First-principles data

When YAgZnAs2 [P3m1] is calculated with r2SCAN+rVV10, the cell volume (5 atoms) is 104.1 Å³ and the volume per atom is 20.83 Å³. When trigonal In3AlNAs3 [P3m1] is calculated with vdW-DF, the cell volume V is 208.7 Å³, the number of formula units Z is 1 and the volume per atom is 26.08 Å³. We ran DFT-PBEsol on hexagonal Sn2CSi [P-6m2] and found that its cell volume (8 atoms) is 169.6 Å³. When tetragonal CoRh4Al5 [P4/m] is calculated with DFT-PBE, the unit cell volume is 131.9 Å³, the number of atoms in the cell is 10 and the volume per atom is 13.19 Å³. When fcc Cu is calculated with optB86b-vdW, the unit cell volume is 46.59 Å³, the number of atoms in the cell is 4 and the volume per atom is 11.65 Å³. When orthorhombic Ag2TiSnS4 [Pmn2_1] is calculated with DFT-r2SCAN, the conventional cell volume (16 atoms) is 382.7 Å³. We ran vdW-DF3-opt2 on reedmergnerite (NaSi3BO8) and found that its conventional cell volume is 295.6 Å³, its number of formula units Z is 2 and its volume per atom is 11.37 Å³. We ran DFT-r2SCAN on ScHfON [P4/mmm] and found that its unit-cell volume (4 atoms) is 45.24 Å³ and its volume per atom is 11.31 Å³.